First-principles data

PtTe2 (P-3m1) | rev-vdW-DF2 | unit cell volume (Z = 1) 78.96 Å³
YTe (Cmcm) | r2SCAN | volume of the conventional unit cell (8 atoms) 232.3 Å³
Re₂Os₂Ir (Cmcm) | r2SCAN | conventional cell volume (Z = 4) 285.0 Å³
ScCo2Ni2InSn2 (P-4m2) | r2SCAN | volume of the conventional unit cell (8 atoms) 122.7 Å³
GaAl₂P₃ (P3m1) | PBE | conventional cell volume (Z = 1) 125.3 Å³
paralaurionite (Pb(OH)Cl) | r²SCAN+rVV10 | volume of the conventional unit cell 276.2 Å³ | number of formula units Z 4
NaSnSbTe₃ (Imm2) | r²SCAN+rVV10 | unit cell volume 370.9 Å³ | number of formula units Z 2
TiTaO4 (Pnc2) | PBEsol | cell volume V 131.9 Å³ | number of atoms in the cell 12
Sb₂CrO₂Te₃ (I4/mmm) | BEEF-vdW | volume of the conventional unit cell (16 atoms) 357.7 Å³ | volume per atom 22.36 Å³
Y₂O₂Se (I4/mmm) | r²SCAN+rVV10 | volume of the unit cell (10 atoms) 174.2 Å³
LaB₃O₆ (C2) | r2SCAN | cell volume V 204.2 Å³ | number of formula units Z 2
C₉H₁₄Cl₆N₂O₄ (P2₁) | r²SCAN+rVV10 | conventional cell volume (Z = 2) 802.2 Å³
K₂AlTlTe₄ (I4̄2m) | HSE06 | cell volume V 553.1 Å³ | number of atoms in the cell 16
CsVBr3 (Pm-3m) | r²SCAN+rVV10 | volume of the unit cell (5 atoms) 149.5 Å³ | volume per atom 29.90 Å³
La₂Cu₂Cd (P4/mbm) | r2SCAN | unit cell volume (Z = 2) 241.5 Å³
YSb₃Te₆ (R3̄m) | r²SCAN+rVV10 | conventional cell volume (hexagonal axes, Z = 6) 2015 Å³
K₄AuBr₂Cl (P2/m) | r²SCAN+rVV10 | conventional cell volume 271.8 Å³ | number of formula units Z 1
Sr₄MnP₄ (P4₂/nmc) | r²SCAN+rVV10 | unit cell volume (18 atoms) 483.5 Å³
ScVCl₆ (P3̄1m) | PBE+D3(BJ) | cell volume V (8 atoms) 201.0 Å³
ZnBe₂S₃ (Cc) | r2SCAN | unit cell volume (24 atoms) 383.8 Å³
LiAlO2 (P63/mmc) | rigid-ion Morse (force field) | volume of the conventional unit cell (Z = 2) 79.59 Å³
KAcO₂ (P6₃/mmc) | PBEsol | unit cell volume 159.0 Å³ | number of formula units Z 2 | volume per atom 19.88 Å³
NbRhSi (F4̄3m) | PET-OMAD-S (machine-learned potential) | unit cell volume 199.4 Å³ | number of formula units Z 4 | volume per atom 16.62 Å³
Rh₃Ir (Pm3̄m) | HSE06 | cell volume V 54.39 Å³ | number of formula units Z 1